[r2SCAN with dielectric-dependent hybrid r2SCAN band edges] SiO2 on Si(001), model with a dimer (remark: the glass was annealed by switching bonds; doubtful; this method missed its lab check): photoemission threshold = 4.33 eV